DFT results

Ta$_5$GaGe$_2$ in I4/mcm by DFT-r2SCAN -> field gradient Vzz (Ga) 4.33 ×10²¹ V/m², field gradient's asymmetry (Ga) 0.00, quadrupole coupling size (Ga) 17.9 MHz, highest NQR line (Ga) 8.95 MHz, field gradient Vzz (Ge) 9.08 ×10²¹ V/m², field gradient's asymmetry (Ge) 0.37
C14H20MnN2O10 in P-1 by r2SCAN+rVV10 -> field gradient Vzz (N) -4.52 ×10²¹ V/m², field gradient's asymmetry (N) 0.08, quadrupole coupling size (N) 2.23 MHz, highest NQR line (N) 1.72 MHz, field gradient Vzz (Mn) -1.37 ×10²¹ V/m², field gradient's asymmetry (Mn) 0.85
Tm2Cu(SO4)2(TeO3)2 in P-1 by r2SCAN+U -> field gradient Vzz (S) -1.67 ×10²¹ V/m², field gradient's asymmetry (S) 0.80, quadrupole coupling size (S) 2.79 MHz, highest NQR line (S) 1.54 MHz
Mg$_8$ZnGa$_2$ in C2/m by DFT-r2SCAN -> field gradient Vzz (Zn) -1.64 ×10²¹ V/m², field gradient's asymmetry (Zn) 0.35, quadrupole coupling size (Zn) 4.84 MHz, highest NQR line (Zn) 1.42 MHz, field gradient Vzz (Ga) 2.26 ×10²¹ V/m², field gradient's asymmetry (Ga) 0.93
Zr$_2$Pt$_9$Bi in P4/mmm by DFT-r2SCAN -> field gradient Vzz (Zr) -0.53 ×10²¹ V/m², field gradient's asymmetry (Zr) 0.00, quadrupole coupling size (Zr) 2.28 MHz, highest NQR line (Zr) 0.683 MHz, field gradient Vzz (Bi) 18.6 ×10²¹ V/m², field gradient's asymmetry (Bi) 0.00
titanium rhodium zinc boride Ti₂Rh₅ZnB₂ in P4/mbm by DFT-r2SCAN -> field gradient Vzz (Ti) 2.87 ×10²¹ V/m², field gradient's asymmetry (Ti) 0.47, quadrupole coupling size (Ti) 17.1 MHz, highest NQR line (Ti) 3.59 MHz, field gradient Vzz (Zn) 1.51 ×10²¹ V/m², field gradient's asymmetry (Zn) 0.00
GdMn$_{12}$ in Imm2 by DFT-r2SCAN -> field gradient Vzz (Gd) 5.63 ×10²¹ V/m², field gradient's asymmetry (Gd) 0.11, quadrupole coupling size (Gd) 173 MHz, highest NQR line (Gd) 86.5 MHz
Ta$_2$Fe$_3$Al in P6$_3$/mmc by DFT-r2SCAN -> field gradient Vzz (Al) -1.50 ×10²¹ V/m², field gradient's asymmetry (Al) 0.00, quadrupole coupling size (Al) 5.31 MHz, highest NQR line (Al) 1.59 MHz
SrCu$_3$Au$_2$ in P6/mmm by DFT-r2SCAN -> field gradient Vzz (Sr) 9.35 ×10²¹ V/m², field gradient's asymmetry (Sr) 0.00, quadrupole coupling size (Sr) 68.9 MHz, highest NQR line (Sr) 11.5 MHz, field gradient Vzz (Cu) 5.44 ×10²¹ V/m², field gradient's asymmetry (Cu) 0.29
Sc$_6$Rh$_5$Cu in Immm by DFT-r2SCAN -> field gradient Vzz (Cu) 0.52 ×10²¹ V/m², field gradient's asymmetry (Cu) 0.31, quadrupole coupling size (Cu) 2.74 MHz, highest NQR line (Cu) 1.39 MHz
MoRh$_6$Ir$_2$ in C2/m by DFT-r2SCAN -> field gradient Vzz (Mo) 2.12 ×10²¹ V/m², field gradient's asymmetry (Mo) 0.26, quadrupole coupling size (Mo) 1.13 MHz, highest NQR line (Mo) 0.333 MHz
C$_3$H$_5$N$_2$NaO$_4$S in P2$_1$/c by r2SCAN+rVV10 -> field gradient Vzz (Na) 0.46 ×10²¹ V/m², field gradient's asymmetry (Na) 0.81, quadrupole coupling size (Na) 1.16 MHz, highest NQR line (Na) 0.641 MHz, field gradient Vzz (S) -0.57 ×10²¹ V/m², field gradient's asymmetry (S) 0.58
BaCa$_2$Au$_4$ in Immm by DFT-r2SCAN -> field gradient Vzz (Ba) -2.34 ×10²¹ V/m², field gradient's asymmetry (Ba) 0.53, quadrupole coupling size (Ba) 13.3 MHz, highest NQR line (Ba) 6.97 MHz, field gradient Vzz (Ca) 0.62 ×10²¹ V/m², field gradient's asymmetry (Ca) 0.70
BaPtCuSb2 in P4/nmm by DFT-r2SCAN -> field gradient Vzz (Ba) 4.27 ×10²¹ V/m², field gradient's asymmetry (Ba) 0.00, quadrupole coupling size (Ba) 24.4 MHz, highest NQR line (Ba) 12.2 MHz, field gradient Vzz (Cu) -0.39 ×10²¹ V/m², field gradient's asymmetry (Cu) 0.00
Ca$_3$In$_2$As$_4$ in C2/c by r2SCAN+rVV10 -> field gradient Vzz (In) 1.92 ×10²¹ V/m², field gradient's asymmetry (In) 0.72, quadrupole coupling size (In) 35.8 MHz, highest NQR line (In) 5.71 MHz
Sc$_6$MnRu$_5$ in Immm by DFT-r2SCAN -> field gradient Vzz (Mn) 1.63 ×10²¹ V/m², field gradient's asymmetry (Mn) 0.13, quadrupole coupling size (Mn) 13.0 MHz, highest NQR line (Mn) 3.88 MHz
NbNi$_{15}$Si$_4$ in P4/mmm by DFT-r2SCAN -> field gradient Vzz (Nb) 2.64 ×10²¹ V/m², field gradient's asymmetry (Nb) 0.00, quadrupole coupling size (Nb) 20.4 MHz, highest NQR line (Nb) 3.41 MHz
Hf$_2$NbRh$_5$ in Pbam by DFT-r2SCAN -> field gradient Vzz (Hf) -3.35 ×10²¹ V/m², field gradient's asymmetry (Hf) 0.40, quadrupole coupling size (Hf) 273 MHz, highest NQR line (Hf) 57.6 MHz, field gradient Vzz (Nb) 5.31 ×10²¹ V/m², field gradient's asymmetry (Nb) 0.60
Ga$_2$SiS in I$\bar{4}$2d by DFT-r2SCAN -> field gradient Vzz (Ga) -16.1 ×10²¹ V/m², field gradient's asymmetry (Ga) 0.42, quadrupole coupling size (Ga) 66.7 MHz, highest NQR line (Ga) 34.3 MHz, field gradient Vzz (Si) -0.181 ×10²¹ V/m², field gradient's asymmetry (Si) 0.00
BaInCl$_3$ in P2$_1$/m by r2SCAN+rVV10 -> field gradient Vzz (Ba) -6.37 ×10²¹ V/m², field gradient's asymmetry (Ba) 0.85, quadrupole coupling size (Ba) 36.3 MHz, highest NQR line (Ba) 20.2 MHz, field gradient Vzz (In) -2.57 ×10²¹ V/m², field gradient's asymmetry (In) 0.61
LiV$_6$O$_{13}$ in C2/m by r2SCAN+U -> field gradient Vzz (Li) 0.09 ×10²¹ V/m², field gradient's asymmetry (Li) 0.65, quadrupole coupling size (Li) 0.086 MHz, highest NQR line (Li) 0.046 MHz
Cs$_2$SnGe$_3$O$_9$ in P6$_3$/m by DFT-r2SCAN -> field gradient Vzz (Ge) 8.87 ×10²¹ V/m², field gradient's asymmetry (Ge) 0.79, quadrupole coupling size (Ge) 42.0 MHz, highest NQR line (Ge) 6.64 MHz
YNiCu$_2$Ga in Imm2 by DFT-r2SCAN -> field gradient Vzz (Ga) -3.19 ×10²¹ V/m², field gradient's asymmetry (Ga) 0.78, quadrupole coupling size (Ga) 13.2 MHz, highest NQR line (Ga) 7.24 MHz
Ca3Rh2Sb3 in Cmcm by DFT-r2SCAN -> field gradient Vzz (Rh) 5.93 ×10²¹ V/m², field gradient's asymmetry (Rh) 0.02